Simulation summary

* orthorhombic silicon phosphide: r2SCAN unit cell volume (48 atoms) 1047 Å³, volume per atom 21.81 Å³
* triclinic Ag3Au5S4 (space group P-1): r2SCAN+rVV10 unit cell volume (Z = 1) 265.4 Å³
* monoclinic MnIn15Sb8P8 (space group C2): r2SCANh unit cell volume 1890 Å³, number of atoms in the cell 64
* monoclinic TlCdMnCl5 (space group C2/c): r2SCAN+U+rVV10 unit cell volume 881.9 Å³, number of formula units Z 4, volume per atom 27.56 Å³
* CaNi3B (space group P4mm): SevenNet-l3i5 (machine-learned potential) unit cell volume (5 atoms) 63.05 Å³, volume per atom 12.61 Å³
* orthorhombic perovskite yttrium scandate: r2SCAN unit cell volume (20 atoms) 245.0 Å³
* orthorhombic Hg2SiO4 (space group Fddd): PBE+D3(BJ) unit cell volume (56 atoms) 820.2 Å³
* tetragonal magnesium titanate (space group P4mm): LDA unit cell volume (5 atoms) 58.71 Å³
* rhombohedral InGa2B2Bi5 (space group R3m): HSE12s unit cell volume (hexagonal axes) 850.9 Å³, number of formula units Z 3
* Mn3Fe6CoNi5 (space group Cm): PET-OMat-S (machine-learned potential) unit cell volume (Z = 2) 324.8 Å³, volume per atom 10.83 Å³
* rhombohedral InGa6As3Sb4 (space group R3m): r2SCAN unit cell volume (hexagonal axes, 42 atoms) 1140 Å³
* tetragonal YHfSi (space group P4/nmm): r2SCAN unit cell volume 134.6 Å³, number of atoms in the cell 6